Simulation summary

Calculations on Si replacing Ge (next to 4 Ni, 1 Pd and 4 Pt) in tetragonal PdPtNi2Ge2 [P4mm] (substituted fraction x = 1/8) with r2SCAN meta-GGA yield a density of states within about 0.4 eV of the Fermi level of 0.229 states/eV per atom.
With r2SCAN+D3(BJ)-ATM, we obtain for Y3Sn7 [Cmmm] a density of states within about 0.4 eV of the Fermi level of 0.370 states/eV per atom.
Calculations on tetragonal Y2AgGe2 [P4/mbm] with HISS yield a density of states within about 0.4 eV of the Fermi level of 0.326 states/eV per atom.
With DFT (PBEsol), we obtain for rhombohedral Sc4As2BiSb [R-3m] (SL with (m, n) = (1, 1)) a density of states within about 0.4 eV of the Fermi level of 0.273 states/eV per atom.
Calculations on P replacing N in orthorhombic Ti3ZnN [Cmcm] (substituted fraction x = 1/6) with HSE06 hybrid DFT yield a density of states within about 0.4 eV of the Fermi level of 0.419 states/eV per atom.
Calculations on rhombohedral Co3Cu3Te8 [R-3m] with MS-B86bl yield a density of states within about 0.4 eV of the Fermi level of 0.434 states/eV per atom.
With DFT (PBEsol), we obtain for Pt replacing Co in cubic ZrCo4Au [F-43m] (substituted fraction x = 1/16) a density of states within about 0.4 eV of the Fermi level of 1.238 states/eV per atom, a spin polarisation near the Fermi level of -63.45 %, a net spin moment of the cell of 18.08 μB and a largest spin moment on one atom of 1.367 μB.
With r2SCAN+SOC, we obtain for Pb substituting for In in LaZnIn [P63mc] (1 in 8) a density of states within about 0.4 eV of the Fermi level of 0.395 states/eV per atom.
Experiment gives unstrained MnPd (CuAuI type, P4/mmm) an ordered moment of 4.4 μB (for Mn, 298 K, neutron diffraction). Calculations on L10 MnPd [P4/mmm] (-2.25% uniaxial strain along [110], other dimensions held) with SCAN yield a density of states within about 0.4 eV of the Fermi level of 0.412 states/eV per atom and a largest spin moment on one atom of 4.156 μB.
Calculations on cubic AgCu4In [F-43m] with HSE06 hybrid DFT yield a density of states within about 0.4 eV of the Fermi level of 0.281 states/eV per atom.
With HISS, we obtain for Al substituting for Mg in SrMg2Rh2 [I4/mmm] (1 in 10) a density of states within about 0.4 eV of the Fermi level of 0.271 states/eV per atom.
Calculations on TiTaRuCo [Pmmm] with HSE06 hybrid DFT yield a density of states within about 0.4 eV of the Fermi level of 0.293 states/eV per atom, a spin polarisation near the Fermi level of 41.92 % and a largest spin moment on one atom of 1.848 μB.
With DFT (PBEsol), we obtain for rhombohedral Zr7C3N4 [R-3m] (-1.5% uniaxial strain parallel to [11-20]) a density of states within about 0.4 eV of the Fermi level of 0.266 states/eV per atom, an energy relative to the unstrained cell of 3.791 meV/atom and a uniaxial stress, positive in tension of -6.468 GPa.
Calculations on a neutral C vacancy (site 3 of 5) in Si8C7Ge [Pmm2] (32-atom cell) with HISS yield a density of states within about 0.4 eV of the Fermi level of 0.065 states/eV per atom.
Calculations on InPS [P21/m] with DFT (PBEsol) yield a density of states within about 0.4 eV of the Fermi level of 0.132 states/eV per atom.
With r2SCAN meta-GGA, we obtain for MgNi2Sb [Immm] a density of states within about 0.4 eV of the Fermi level of 0.427 states/eV per atom and a highest zone-centre vibration of the computed cell of 288.9 cm⁻¹.
With WC, we obtain for trigonal TiTa2V3N6 [P3m1] a density of states within about 0.4 eV of the Fermi level of 0.350 states/eV per atom.
Calculations on a neutral Po-site vacancy in NiAs-type NiPo (periodic cell with 32 atoms) with DFT (PBEsol) yield a density of states within about 0.4 eV of the Fermi level of 0.663 states/eV per atom.
Calculations on Sn substituting for Al (site 3 of 3) in Ca2Ag4Al5 [Fmmm] (1 in 15) with HSE06 hybrid DFT yield a density of states within about 0.4 eV of the Fermi level of 0.272 states/eV per atom.
Calculations on orthorhombic TiNbMoCu [Pmmm] (SL with (m, n) = (2, 2)) with BEEF-vdW yield a density of states within about 0.4 eV of the Fermi level of 0.909 states/eV per atom.
With DFT-LDA, we obtain for ScNbRuRh [F-43m] a density of states within about 0.4 eV of the Fermi level of 0.821 states/eV per atom.
With DFT (PBEsol), we obtain for a neutral O interstitial in Y2C electride [R-3m] (36-atom cell) a density of states within about 0.4 eV of the Fermi level of 0.752 states/eV per atom.
With N12, we obtain for monoclinic TaNb3B4 [Cm] a density of states within about 0.4 eV of the Fermi level of 0.248 states/eV per atom.
With BEEF-vdW, we obtain for cubic LiPd2 [Fd-3m] a density of states within about 0.4 eV of the Fermi level of 0.520 states/eV per atom.
With DFT-LDA, we obtain for Pb substituting for Al in Cu7Al [Fm-3m] (1 in 4) a density of states within about 0.4 eV of the Fermi level of 0.286 states/eV per atom.
With HSE06 hybrid DFT, we obtain for Ni replacing Pt (12-fold site) in tetragonal Pt5Sn2 [P4/mmm] (substituted fraction x = 1/20) a density of states within about 0.4 eV of the Fermi level of 0.196 states/eV per atom.
As measured, MnCoSi (Pnma) has an ordered moment of 2.6 μB (TiNiSi type, for Mn). Calculations on MnCoSi [Pnma] with HSE06 hybrid DFT yield a density of states within about 0.4 eV of the Fermi level of 0.220 states/eV per atom, a spin polarisation near the Fermi level of 4.24 % and a largest spin moment on one atom of 3.760 μB.
Calculations on Y replacing Sr in tetragonal SrCaAg2 [P4/mmm] (substituted fraction x = 1/8) with v2-sregTM yield a density of states within about 0.4 eV of the Fermi level of 0.688 states/eV per atom.
Calculations on monoclinic AlBiSe2 [C2/c] with DFT (PBEsol) yield a density of states within about 0.4 eV of the Fermi level of 0.136 states/eV per atom, a shear modulus (Hill average) of 20.99 GPa, a Young's modulus (Hill average) of 56.72 GPa, a highest zone-centre vibration of the computed cell of 364.0 cm⁻¹, a Poisson's ratio (Hill average) of 0.351 and a longitudinal speed of sound in a polycrystal of 3.715 km/s.
With DFT-LDA, we obtain for Pb replacing Ti in H-phase Ti2AlN (doped with 25% lead) (remark: doubtful: the average over energy may be far from the value at the Fermi level itself, and can even change the other way) a density of states within about 0.4 eV of the Fermi level of 0.462 states/eV per atom.
Calculations on PtPdNiGa [Pmmm] with OFR2 yield a density of states within about 0.4 eV of the Fermi level of 0.768 states/eV per atom, a spin polarisation near the Fermi level of -31.31 % and a largest spin moment on one atom of 0.531 μB.
With vdW-DF2, we obtain for cubic PdBiS [P2_13] a density of states within about 0.4 eV of the Fermi level of 0.408 states/eV per atom.